Na3Ba2Si2 (No. 12) was studied in r2SCAN, where its volume per atom equals 37 Å³ per atom.
Within PBEsol, Ge2Te (No. 12) is found to have a volume per atom of 26 Å³ per atom.
Ca3In2Ga4 (No. 156) was studied in r2SCAN, where its volume per atom equals 23 Å³ per atom.
ZnNiH3 (No. 221) was studied in HSE06, where its volume per atom equals 7 Å³ per atom.
Zn2SnS4 (I-4) was studied in r2SCAN, where its volume per atom equals 22 Å³ per atom.
Within SevenNet-0 (machine-learned potential), Mn2IrCo2CuAl2 (No. 23) is found to have a volume per atom of 13 Å³ per atom.
Within r2SCAN+U+rVV10, Fe3H9S2O15 (No. 1) is found to have a volume per atom of 9 Å³ per atom.
Cs2YAcS4 (P2/m) was studied in r2SCAN+rVV10, where its volume per atom equals 32 Å³ per atom.
Ti4NiIr3 (No. 139) was studied in r2SCAN, where its volume per atom equals 15 Å³ per atom.
Within r2SCAN, WRu5 (P-62m) is found to have a volume per atom of 14 Å³ per atom.
Within r2SCAN, calcium monocarbide (No. 15) is found to have a volume per atom of 23 Å³ per atom.
Sb2InSn (No. 123) was studied in PET-OMAD-S (machine-learned potential), where its volume per atom equals 28 Å³ per atom.
Within r2SCAN+rVV10, Co7Cu (No. 225) is found to have a volume per atom of 11 Å³ per atom.
Na3Zn2RuO6 (No. 12) was studied in r2SCAN, where its volume per atom equals 11 Å³ per atom.
Within HSE06, RaZnPF (No. 129) is found to have a volume per atom of 22 Å³ per atom.
La2CoRhSi4 (No. 38) was studied in r2SCAN, where its volume per atom equals 19 Å³ per atom.
Within HSE06, Ba4TiRuO8 (No. 65) (-1.5% uniaxial strain along [010]) is found to have a volume per atom of 15 Å³ per atom.
C12H10ClFN2O2 (No. 2) was studied in r2SCAN+rVV10, where its volume per atom equals 10 Å³ per atom.
Tl3CrU3S8 (No. 166) was studied in r2SCAN+rVV10, where its volume per atom equals 27 Å³ per atom.
Within r2SCAN, BaCaAg2Te2F2 (P4mm) is found to have a volume per atom of 23 Å³ per atom.
BiMg2O2(AsO4) (Cmcm) was studied in r2SCAN, where its volume per atom equals 13 Å³ per atom.
Pb3Hg5Te8 (No. 156) was studied in PET-OMAD-S (machine-learned potential), where its volume per atom equals 38 Å³ per atom.
ordered In0.25Al0.75S (No. 186) was studied in HSE06+D3(BJ), where its volume per atom equals 22 Å³ per atom.
Pb4CdS3Se2 (No. 139) (-1.2% uniaxial strain along [001]) was studied in HSE06, where its volume per atom equals 27 Å³ per atom.